First-principles data

formula; symmetry; system; experiment; theory; remark; result
defect chalcopyrite CdIn2Te4; I-4; -; density 5.9 g/cm³ (defect chalcopyrite); rev-vdW-DF2; -; "density 5.69 g/cc; formation energy with respect to competing phases -17 meV per atom"
AlICl4; C2/c, #15; -; -; r²SCAN; -; atomic volume 29.4 Å³ per atom
PbS; P-62m, #189; -; "PbS (Fm-3m): density 7.5 g/cm³ (300 K); PbS (NaCl type, Fm-3m): cohesive energy 135.9 kcal/mol"; PBE; -; "density 4.04 g/cc; formation energy with respect to competing phases 162 meV per atom; E_coh 3.39 eV/atom"
RhCuAl; F-43m; -; -; PBE; -; calculated E_g 0.00 eV
AuLi2AsO4; P-42m; -; -; HSE06; -; calculated E_g 1.71 eV
CdAl2GeAs4; I-42m, #121; -; -; r2SCAN+rVV10; -; calculated E_g 1.38 eV
CsCl-type TlCl; -; -; smallest direct gap 3.42 eV, density 7 g/cm³ (CsCl type (B2)); HSE06+D3; -; "calculated E_g (direct) 2.73 eV; density 7.29 g/cc"
MnI2; Ibam, #72; -; MnI2 (trigonal, P-3m1): ordered moment 4.6 μB (for Mn, 1.3 K); r2SCAN+U+rVV10; -; "maximum local moment m_max 4.49 μ_B; magnetisation μ_0M 0.00 T; E(lowest non-FM order) − E(FM) -69.3 meV per magnetic atom"
ZrNi2Si2; I4/mmm; -; -; PBE; -; formation enthalpy -0.83 eV/atom
half-Heusler YNiSb; -; at 4.5 GPa; -; PBEsol; without LO-TO splitting; ω_max(Γ) 218 cm⁻¹
VFeB8; P2/m, #10; -; -; PBE; -; "maximum local moment m_max 0.35 μ_B; magnetisation μ_0M 0.00 T; absolute DOS spin polarization at E_F 0.0 %; E(lowest non-FM order) − E(FM) -1 meV per magnetic atom"
MoO3; R3c; -; -; G0W0 from r2SCAN, before the exciton; -; calculated G₀W₀ quasiparticle gap (excitonic effects neglected) 4.07 eV
KScCl2F2; P4/mmm; -; -; r²SCAN; -; density 2.37 g/cc
Al9O3N7; R3m, #160; -; -; HSE06; -; calculated E_g (direct) 2.85 eV
Ba–O pair in the 10 nm Ga18In18N36 layer; -; -; -; VASP (HSE06 on PBE+U geometries); -; "defect level (VBM = 0) 0.6823 eV; classical barrier for electron capture 0.126 eV; base-10 logarithm of the internal quantum efficiency at 10 A·cm⁻² -2.29 %"
MnPtO4; Fdd2, #43; -; -; r²SCAN; -; net magnetic moment μ 0.00 μ_B/atom